Simulation summary

When Ag14ZnSb in #38 is calculated with DFT (r2SCAN), the ρλ along the worst axis is 21.6 ×10⁻¹⁶ Ω m².

We ran HSE06 + SOC on electrons in the conduction band of clausthalite (lead selenide) and found that its maximum PF/τ at room temperature with a Seebeck coefficient of at least 100 μV/K in magnitude is 3.6 ×10¹⁰ W/(m K² s), its maximum PF/τ at 600 K with a Seebeck coefficient of at least 100 μV/K in magnitude is 14 ×10¹⁰ W/(m K² s) and its maximum PF/τ at 900 K with a Seebeck coefficient of at least 100 μV/K in magnitude is 39 ×10¹⁰ W/(m K² s).

We ran r²SCAN+U on Ba2CoUO6 in #225 and found that its distance to the convex hull is 0.0 meV atom⁻¹ and its ρ is 7.50 g/cm^3.

When NiPdO3 in #148 (T/K = 300) is calculated with r²SCAN+U, the median heat-carrier MFP is 110 nm, the median group velocity vg of the heat carriers is 3.5 km/s and the median relaxation time of heat-carrying phonons is 25 ps.

We ran r²SCAN shifted to the HSE06 gap on SiC (silicon carbide) in #186 and found that its energy at which direct absorption first reaches 1 per micrometre is 4.64 eV, its calculated onset energy in excess of the band gap Eg is 1.78 eV, its energy at which direct absorption first reaches 10 per micrometre is 5.37 eV, its α_direct at λ = 589 nm is 0.00 per μm and its η_max of an ideal 0.5 μm thick solar cell (direct transitions only) is 0.0 %.

We ran DFT (r2SCAN) on La2Zn5Al3 in #115 and found that its N(E) within ~0.4 eV of EF is 0.403 states/eV per atom.

We ran DFT (r2SCAN) on La3MgIn12 in #123 and found that its stiffness matrix element C11 is 79.5 GPa, its stiffness matrix element C12 is 42.0 GPa, its stiffness matrix element C13 is 38.5 GPa, its stiffness matrix element C33 is 72.0 GPa, its stiffness matrix element C44 is 35.0 GPa and its stiffness matrix element C66 is 28.7 GPa.

When N3SO2F in Cc is calculated with hybrid DFT (HSE06), the calculated minimum direct band gap is 6.14 eV and the calculated E_gap with SO coupling is 6.07 eV.

When MnTe6O13 in #148 is calculated with r²SCAN+U, the net magnetic moment μ is 0.00 μB per atom.

When the (331) surface plane of Sc2GaAl in #225 is calculated with r²SCAN+rVV10, the surface energy σ is 1.54 J/m^2.

When the 1L HfSe2/PdTe2 interface is calculated with r²SCAN+rVV10 with HSE06 band edges (remark: this method failed a lab check: a barrier's change between two contacts, against spectra), the n-type Schottky barrier is 0.275 eV and the p-type Schottky barrier is 0.861 eV.

We ran DFT (r2SCAN) on TcO3 in Pm-3m and found that its E_f is -1.45 eV/atom.